First-principles data

glassy Ge32As23Se45 (at.%) by DFT-HSE06 (remark: a learned potential made the glass) → calculated band gap Eg excluding band-tail states 1.804 eV
glassy Ge15Te16.1Se68.8 (at.%) by DFT-HSE06 (remark: a learned potential made the glass) → calculated band gap Eg excluding band-tail states 1.99 eV
glassy Ge8Si14As31Se47 (at.%) by DFT-HSE06 (remark: a learned potential made the glass) → calculated band gap Eg excluding band-tail states 2.290 eV